DFT results

We ran r2SCAN on fcc barium and found that its conventional cell volume (4 atoms) is 270.0 Å³ and its volume per atom is 67.50 Å³.

When monoclinic LaTiF$_7$ (P2$_1$/c) is calculated with r2SCAN, the unit cell volume (Z = 4) is 558.4 Å³ and the volume per atom is 15.51 Å³.

When rhombohedral CaSmCuCoO$_6$ (R3) is calculated with r2SCAN, the cell volume (hexagonal axes) is 317.7 Å³ and the number of formula units Z is 3.

We ran PET-MAD-S 1.6 (machine-learned potential) on tetragonal CdSn$_4$Se$_5$ (I4/mmm) and found that its unit-cell volume (Z = 2) is 535.7 Å³ and its volume per atom is 26.78 Å³.

When hexagonal Mo$_2$Ge$_2$C (P6$_3$/mmc) is calculated with r2SCAN, the cell volume is 146.9 Å³ and the number of formula units Z is 2.

We ran PBEsol on ZrSi2O6 (C222) and found that its unit cell volume (Z = 2) is 309.3 Å³ and its volume per atom is 17.19 Å³.

When monoclinic FePt$_2$ (C2/m) is calculated with r2SCAN, the volume of the unit cell (Z = 4) is 174.1 Å³.

We ran PBEsol on Sc2NiSi4 (Ibam) and found that its cell volume (Z = 4) is 456.1 Å³ and its volume per atom is 16.29 Å³.

When hexagonal Ca$_2$PBr (P$\bar{6}$m2) is calculated with LDA, the unit-cell volume (4 atoms) is 118.3 Å³ and the volume per atom is 29.58 Å³.

We ran r2SCAN on Cd2Sn2P3Sb (C2) and found that its cell volume is 442.0 Å³, its number of formula units Z is 2 and its volume per atom is 27.63 Å³.

We ran r2SCAN on monoclinic FePt$_8$Al$_2$ (C2/m) and found that its volume of the unit cell (22 atoms) is 324.9 Å³.

When orthorhombic Zn$_3$ZrS$_5$ (Pmn2$_1$) is calculated with r2SCAN+rVV10, the cell volume (Z = 8) is 1459 Å³.

When trigonal Na$_2$MnF$_4$ (P$\bar{3}$) is calculated with r2SCAN, the unit cell volume (Z = 3) is 283.7 Å³.

When hexagonal BiF$_3$ (bismuth trifluoride) (P6$_3$/mmc) is calculated with r2SCAN, the unit-cell volume (Z = 2) is 103.1 Å³.

We ran r2SCAN+rVV10 on NbSeI (R3m) and found that its volume of the unit cell (hexagonal axes) is 954.7 Å³, its number of formula units Z is 12 and its volume per atom is 26.52 Å³.

We ran MACE-MPA-0 (machine-learned potential) on tetragonal ordered Zr$_{0.5}$Ti$_{0.5}$O$_2$ (I$\bar{4}$m2) and found that its conventional cell volume (12 atoms) is 161.0 Å³.

We ran PBEsol on AsGaS2Te (Imm2, no. 44) and found that its unit cell volume is 526.1 Å³ and its number of atoms in the cell is 20.

When luzonite Ga$_{0.75}$Al$_{0.25}$As is calculated with PET-OMAD-S (machine-learned potential), the unit-cell volume (8 atoms) is 182.3 Å³.

When YAuAgMg (F-43m) is calculated with PET-OMat-S (machine-learned potential), the unit cell volume (16 atoms) is 338.2 Å³.

When trigonal Th$_2$PON (P3m1) is calculated with r2SCAN, the cell volume (5 atoms) is 96.75 Å³.

When tetragonal TiNbGa$_6$ (P4/mmm) is calculated with vdW-DF3-opt1, the unit-cell volume (Z = 1) is 123.4 Å³.

When orthorhombic Sc$_5$ZrRh$_6$ (Cmmm) is calculated with PET-OMAD-S (machine-learned potential), the conventional cell volume (Z = 2) is 392.5 Å³.

We ran PET-MAD-S 1.6 (machine-learned potential) on tetragonal Al$_2$Zr$_2$Zn (I4/mmm) and found that its volume of the conventional unit cell is 180.8 Å³ and its number of atoms in the cell is 10.

When tetragonal BaCu$_2$ (I4$_1$/amd) is calculated with r2SCAN, the conventional cell volume (12 atoms) is 292.9 Å³.

We ran r2SCAN on β-diantimony tetroxide (C2/c) and found that its cell volume is 309.1 Å³ and its number of atoms in the cell is 24.

We ran r2SCAN on PdRuMoO6 (P1) and found that its conventional cell volume is 828.7 Å³, its number of formula units Z is 8 and its volume per atom is 11.51 Å³.

We ran PBEsol on rhombohedral Ti$_2$B (R$\bar{3}$m) and found that its unit cell volume (hexagonal axes) is 124.4 Å³, its number of atoms in the cell is 9 and its volume per atom is 13.82 Å³.

We ran HSE06 on trigonal WTi$_2$SiC$_4$ (P3m1) and found that its conventional cell volume is 97.58 Å³, its number of atoms in the cell is 8 and its volume per atom is 12.20 Å³.

We ran r2SCAN on orthorhombic Pb$_3$GeHg$_2$Te$_6$ (Cmmm) and found that its cell volume V (24 atoms) is 753.6 Å³.

We ran r2SCAN on orthorhombic Lu$_2$O$_2$Te (Amm2) and found that its cell volume (10 atoms) is 192.2 Å³.

When PtSn4 (Ccce) is calculated with PBEsol, the unit cell volume is 467.3 Å³, the number of formula units Z is 4 and the volume per atom is 23.36 Å³.

When Ba2LaNbO6 (C2/m) is calculated with PET-OMAD-S (machine-learned potential), the unit-cell volume is 321.7 Å³, the number of formula units Z is 2 and the volume per atom is 16.08 Å³.